| compound | space group | functional | net magnetisation [μB per formula unit] |
|---|---|---|---|
| Ca2MnCoSi2 | P4/nmm, No. 129 | DFT-r2SCAN | 0.00 |